Computed values

Q: What does LDA give for RuIrGa<sub>2</sub> (space group Fm-3m)?
A: The cell volume is 210.9 Å³ and the number of atoms in the cell is 16.

Task: estimate the r2SCAN result for LiAuGa2 (space group Fm-3m).
Answer: cell volume (16 atoms) 253.3 Å³

Q: What does PBEsol give for ScWN<sub>3</sub> (space group R3c)?
A: The cell volume (hexagonal axes, Z = 6) is 340.5 Å³ and the volume per atom is 11.35 Å³.

Q: What does PBEsol+D3(BJ) give for LaAuO2 (space group R-3m)?
A: The cell volume (hexagonal axes, 12 atoms) is 223.7 Å³.

Q: What does LDA give for MgZn (space group P-6m2)?
A: The cell volume is 34.02 Å³, the number of atoms in the cell is 2 and the volume per atom is 17.01 Å³.

Task: estimate the PET-OMat-S (machine-learned potential) result for MnCo<sub>2</sub>Pd (space group P4mm).
Answer: cell volume 51.26 Å³ and number of formula units Z 1

Task: estimate the r2SCAN result for Yb<sub>4</sub>Sb<sub>2</sub>O (space group I4/mmm).
Answer: cell volume (14 atoms) 340.2 Å³ and volume per atom 24.30 Å³

Q: What does PBE+U give for La<sub>8</sub>Ni<sub>2</sub>V<sub>2</sub>O<sub>17</sub> (space group C2)?
A: The cell volume is 797.5 Å³ and the number of atoms in the cell is 58.

Task: estimate the r2SCAN+U result for Ca<sub>3</sub>V<sub>10</sub>O<sub>25</sub> (space group P1).
Answer: cell volume (Z = 2) 960.6 Å³

Task: estimate the r2SCAN result for La3RuCu (space group P-1).
Answer: cell volume (10 atoms) 275.3 Å³

Q: What does PET-OMAD-S (machine-learned potential) give for Ba3Sr (space group Fm-3m)?
A: The cell volume (16 atoms) is 899.6 Å³ and the volume per atom is 56.23 Å³.

Q: What does r2SCAN give for Fe3Co5 (space group I4mm)?
A: The cell volume (16 atoms) is 180.6 Å³.

Task: estimate the r2SCAN result for chalcopyrite magnesium silicon arsenide.
Answer: cell volume (Z = 4) 373.4 Å³ and volume per atom 23.34 Å³

Q: What does vdW-DF-cx give for WMoSeTe3 (space group P3m1)?
A: The cell volume is 286.4 Å³ and the number of formula units Z is 2.

Q: What does r2SCAN give for Ca2NiSi (space group Amm2)?
A: The cell volume is 188.0 Å³, the number of atoms in the cell is 8 and the volume per atom is 23.50 Å³.

Q: What does GFN1-xTB (tight binding) give for Al<sub>4</sub>NP<sub>3</sub> (space group R3m)?
A: The cell volume (hexagonal axes) is 465.5 Å³, the number of atoms in the cell is 24 and the volume per atom is 19.40 Å³.

Task: estimate the HSE06 result for LiBaTaO4 (space group I-4).
Answer: cell volume 233.7 Å³, number of atoms in the cell 14 and volume per atom 16.69 Å³

Q: What does r2SCAN+rVV10 give for Rb<sub>2</sub>NbCl<sub>6</sub> (space group I4/mmm)?
A: The cell volume (Z = 2) is 493.7 Å³.

Q: What does PBEsol give for FePt4Ni4 (space group I4/mmm)?
A: The cell volume (18 atoms) is 227.9 Å³ and the volume per atom is 12.66 Å³.

Task: estimate the r2SCAN+U result for CaMo2O4 (space group Fd-3m).
Answer: cell volume (Z = 8) 764.4 Å³

Task: estimate the PBEsol result for Sr2ZrHfO6 (space group P4/mbm).
Answer: cell volume 272.5 Å³ and number of atoms in the cell 20

Q: What does r2SCAN give for SrRuPdSn<sub>2</sub> (space group P4/nmm)?
A: The cell volume is 228.7 Å³, the number of formula units Z is 2 and the volume per atom is 22.87 Å³.

Task: estimate the PBE result for ZrNi2P2 (space group I4/mmm).
Answer: cell volume 131.7 Å³ and number of atoms in the cell 10

Task: estimate the PBEsol result for Zr<sub>4</sub>PdAg (space group P4/mmm).
Answer: cell volume 120.1 Å³ and number of atoms in the cell 6